- NbO2(101) (I4_1/a)/ZrSe2(0001) (P-3m1): r²SCAN+rVV10 interfacial work of separation 0.67 J m-2, shortest interatomic distance across the interface 2.62 Å, interface dipole barrier -1.55 eV
- NdOBr(001) (P4/nmm)/Zn2SnO4(010) (Imma) [spinel (110)]: r²SCAN+rVV10 interfacial work of separation 0.34 J m-2, shortest interatomic distance across the interface 3.06 Å, interface dipole barrier -0.81 eV
- I4/mcm Nb5Si3(100) on Fm-3m KCl(100): r²SCAN+rVV10 (remark: this method failed a lab check: work of separation) interfacial work of separation 0.767 J m-2
- Fm-3m Cu(110) on P-3m1 CaZn2As2(0001): r²SCAN+rVV10 (remark: this method failed a lab check: work of separation) interfacial work of separation 2.21 J m-2
- F-43m InP(111)B on R-3m Bi2GeTe4(0001): r²SCAN+rVV10 interfacial work of separation 0.245 J m-2, shortest interatomic distance across the interface 2.87 Å, interface dipole barrier 0.609 eV
- KF(100) (Fm-3m)/ZrO2(111) (Fm-3m): r²SCAN+rVV10 interfacial work of separation 0.441 J m-2, shortest interatomic distance across the interface 2.09 Å, interface dipole barrier -1.51 eV
- KBr(100) (Fm-3m)/Ag2GeS3(110) (Cmc2_1): r²SCAN+rVV10 interfacial work of separation 0.300 J m-2, shortest interatomic distance across the interface 2.83 Å, interface dipole barrier -1.98 eV
- Ir(001) on Ti-ended CaTiO3(010) (orthorhombic perovskite structure): r²SCAN+rVV10 (remark: this method failed a lab check: a work of adhesion's change between two substrates) interfacial work of separation 2.31 J m-2, interfacial work of adhesion (bounded above by 2γ of the metal) 2.31 J m-2, wetting angle θ 110 degrees
- BaAl2O4(0001) (P6_322)/MgMoN2(0001) (P6_3/mmc): r²SCAN+rVV10 interfacial work of separation 3.82 J m-2, shortest interatomic distance across the interface 2.02 Å, interface dipole barrier -1.05 eV
- Ba3Nb2O8(0001) (R-3m)/GeTe(100) (Fm-3m): r²SCAN+rVV10 interfacial work of separation 0.33 J m-2, shortest interatomic distance across the interface 3.47 Å, interface dipole barrier -0.80 eV
- PtCoO2(01-12) (R-3m)/Ti3InN(100) (Pm-3m): r²SCAN+rVV10 interfacial work of separation 3.62 J m-2, shortest interatomic distance across the interface 2.10 Å, contact potential difference 1.49 eV
- PdCoO2(01−11)/Tl(0001) interface: r²SCAN+rVV10 interfacial work of separation 1.64 J m-2, interfacial work of adhesion (bounded above by 2γ of the metal) 0.94 J m-2, wetting angle θ 0 degrees, interface spacing 1.40 Å
- La2O2Te(102) (I4/mmm)/SrZn2P2(10-11) (P-3m1): r²SCAN+rVV10 interfacial work of separation 0.77 J m-2, shortest interatomic distance across the interface 2.03 Å, interface dipole barrier -0.90 eV
- BaMoO3(100) (Pm-3m)/Pt3Si(11-1) (C2/m): r²SCAN+rVV10 interfacial work of separation 1.78 J m-2, shortest interatomic distance across the interface 2.20 Å, contact potential difference -2.13 eV
- Im-3m Na(110) on P63/mmc Lu(10-11): r²SCAN+rVV10 interfacial work of separation 1.08 J m-2, shortest interatomic distance across the interface 3.38 Å, contact potential difference -0.482 eV
- Ti2GaC(0001) (P6_3/mmc)/Cr(110) (Im-3m), lattice match 2: r²SCAN+rVV10 interfacial work of separation 4.77 J m-2, shortest interatomic distance across the interface 2.65 Å
- ZnSnP2(110) (I-42d)/ZnGeAs2(110) (I-42d): r²SCAN+rVV10 interfacial work of separation 1.83 J m-2, shortest interatomic distance across the interface 2.34 Å, interface dipole potential step 0.01 eV
- Pr2O2Te(101) (I4/mmm)/SnO2(110) (P4_2/mnm): r²SCAN+rVV10 interfacial work of separation 1.03 J m-2, shortest interatomic distance across the interface 2.39 Å, interface dipole barrier -2.43 eV
- BaZnF4(110) (Cmc2_1)/Si3N4(10-10) (P31c): r²SCAN+rVV10 interfacial work of separation 2.39 J m-2, shortest interatomic distance across the interface 1.64 Å, interface dipole barrier -1.55 eV
- NaYS2(0001) (R-3m)/TbPO4(100) (I4_1/amd): r²SCAN+rVV10 interfacial work of separation 0.358 J m-2, shortest interatomic distance across the interface 2.32 Å, interface dipole barrier -0.632 eV
- CaSnO3(001)/Pd(111) interface: r²SCAN+rVV10 (remark: this method failed a lab check: a work of adhesion's change between two substrates) interfacial work of separation 1.56 J m-2, interfacial work of adhesion (bounded above by 2γ of the metal) 1.56 J m-2, wetting angle θ 100 degrees
- Imma SiB3(110) on I4/mmm Ca4P2O(110): r²SCAN+rVV10 interfacial work of separation 1.68 J m-2, shortest interatomic distance across the interface 1.45 Å, interface dipole barrier 2.40 eV
- Hf2S(10-10) (P6_3/mmc)/TaN(100) (Fm-3m): r²SCAN+rVV10 interfacial work of separation 2.36 J m-2, shortest interatomic distance across the interface 2.25 Å, contact potential difference 1.20 eV
- PbSe(100) (Fm-3m)/NiBr2(0001) (R-3m): r²SCAN+rVV10 interfacial work of separation 0.31 J m-2, shortest interatomic distance across the interface 3.69 Å, interface dipole barrier -0.24 eV
- LaCuOSe(100) (P4/nmm)/OsAl2(110) (I4/mmm): r²SCAN+rVV10 interfacial work of separation 1.39 J m-2, shortest interatomic distance across the interface 1.86 Å, interface dipole barrier -1.35 eV
- MgO(100) (Fm-3m)/MgSiAs2(001) (I-42d): r²SCAN+rVV10 interfacial work of separation 0.296 J m-2, shortest interatomic distance across the interface 2.79 Å, interface dipole barrier -0.925 eV
- Ca4P2O(001) (I4/mmm)/Ca2Sn(100) (Pnma): r²SCAN+rVV10 interfacial work of separation 1.07 J m-2, shortest interatomic distance across the interface 2.72 Å, interface dipole barrier 0.10 eV
- P21/m Pt6Si5(001) on P63/mmc Ru(0001): r²SCAN+rVV10 interfacial work of separation 4.58 J m-2, shortest interatomic distance across the interface 2.32 Å, contact potential difference 0.333 eV
- Ru(0001) (P6_3/mmc)/ZnPdF6(01-12) (R-3): r²SCAN+rVV10 (remark: this method failed a lab check: work of separation) interfacial work of separation 3.01 J m-2
- Fm-3m LiF(100) on Fm-3m CaTe(100): r²SCAN+rVV10 interfacial work of separation 0.263 J m-2, shortest interatomic distance across the interface 2.70 Å, interface dipole barrier -1.28 eV
- Ag(100) (Fm-3m)/Na3OCl(100) (Pm-3m): r²SCAN+rVV10 (remark: this method failed a lab check: work of separation) interfacial work of separation 0.841 J m-2
- I41/amd HfSiO4(110) on P42/mnm NiF2(100): r²SCAN+rVV10 interfacial work of separation 2.16 J m-2, shortest interatomic distance across the interface 2.00 Å, interface dipole barrier 0.09 eV